Calculated properties

compound & symmetry & experiment & theory & C$_V$,m at 50 K [J/(mol K)] & C$_V$,m at 100 K [J/(mol K)] & C$_V$,m at 200 K [J/(mol K)] & C$_V$,m at 298 K [J/(mol K)] & C$_V$,m at 600 K [J/(mol K)] & C$_V$,m at 1000 K [J/(mol K)] \\
\hline
tetragonal Ba$_8$Zr$_3$Sb$_4$O$_{24}$ & I4/mmm & - & r2SCAN & 164 & 390 & 659 & 788 & 916 & 952 \\
K2NiF4-type barium orthostannate (Ba2SnO4) & - & - & r2SCAN & 36.4 & 81.2 & 128.1 & 148.4 & 166.6 & 171.5 \\
GaAl3N4 & Cm & - & r2SCAN & 5.6 & 29.6 & 83.2 & 124.0 & 174.4 & 189.6 \\
SiO2 & I-43m & SiO2 (amorphous, fused quartz): heat capacity 44.7 J/(mol K) (300 K) & r2SCAN & 6.9 & 16.2 & 32.7 & 44.1 & 62.1 & 69.3 \\
monoclinic Ba$_2$Ag$_2$NpS$_5$ & C2/m & - & r2SCAN+rVV10 & 93 & 166 & 220 & 235 & 246 & 248 \\
rhombohedral Ag$_3$Bi$_3$SnS$_8$ & R$\bar{3}$m & - & r2SCAN & 158 & 264 & 338 & 357 & 369 & 372 \\
tetragonal FrBr$_2$ & I4/mmm & - & r2SCAN+rVV10 & 54.0 & 67.5 & 72.6 & 73.8 & 74.7 & 74.7 \\
olivine-type Mg$_2$SnS$_4$ & - & - & r2SCAN & 34.3 & 87.5 & 140.0 & 156.8 & 170.1 & 172.9 \\